DFT results

[evGW0 from r²SCAN] NaInS2 in R-3m, #166: least direct gap by evGW0 = 3.79 eV
[evGW0 from r²SCAN] Zn5TeSe4 in I-4m2: least direct gap by evGW0 = 2.56 eV